Calculated properties

* Al1 Cu2 Nb3 Rh2 in Pmm2, no. 25: mBEEF DOS within ~0.4 eV of EF 0.700 states/eV per atom
* As1 Bi1 Se3 in P21/m, no. 11: r2SCAN+rVV10 (remark: has imaginary modes; without LO-TO splitting) maximum zone-center phonon frequency (no LO-TO splitting) 263 cm^-1